Zr₆WSb₂ (P6̄2m, No. 189) by HSE06 -> minimum optical phonon frequency ω_min at the Γ point (imaginary modes negative) 59.19 1/cm
CaMgIn (P4/nmm, No. 129) by PBEsol -> minimum optical phonon frequency ω_min at the Γ point (imaginary modes negative) 70.88 1/cm
Ga₂SiSe (I4̄2d, No. 122), (100) biaxial strain, ε∥ = +1%, ε⊥ = 0 by PBEsol -> minimum optical phonon frequency ω_min at the Γ point (imaginary modes negative) 68.66 1/cm
CdZnSn₂Sb₄ (I4̄, No. 82) by r²SCAN -> minimum optical phonon frequency ω_min at the Γ point (imaginary modes negative) 41.84 1/cm